Computed values

crystal; space group; theory; result
BiCu4SrP2; #123; r2SCAN; "conventional cell volume (8 atoms) 147.8 Å³; volume per atom 18.47 Å³"
Tm6Ni2Si; Immm; r2SCAN; "conventional cell volume 817.9 Å³; number of formula units Z 4; volume per atom 22.72 Å³"
Os7U4Ge6; #229; r2SCAN; "conventional cell volume 581.7 Å³; number of atoms in the cell 34"
Al6SbP2As3; #157; PET-OMAD-S+D3(BJ) (machine-learned potential); conventional cell volume (Z = 1) 267.1 Å³
EuCaI4; #10; r²SCAN+rVV10; "conventional cell volume 252.8 Å³; number of atoms in the cell 6"
BAl4As4Sb; #119; vdW-DF2; "conventional cell volume 483.2 Å³; number of formula units Z 2; volume per atom 24.16 Å³"
TiCu2; P6/mmm; r²SCAN+D3(BJ)-ATM; "conventional cell volume 38.47 Å³; number of atoms in the cell 3; volume per atom 12.82 Å³"
PbPSe3; #14; PBEsol; "conventional cell volume 507.2 Å³; number of formula units Z 4"
Ca2P; #141; HSE06; "conventional cell volume 408.3 Å³; number of formula units Z 4"
InLaRb2O4; #10; PBEsol; conventional cell volume (Z = 1) 138.8 Å³
chalcopyrite MgSiAs2; #122; HSE06; "conventional cell volume 374.7 Å³; number of atoms in the cell 16"
BiZnCs; #187; r²SCAN+rVV10; "conventional cell volume (3 atoms) 114.4 Å³; volume per atom 38.13 Å³"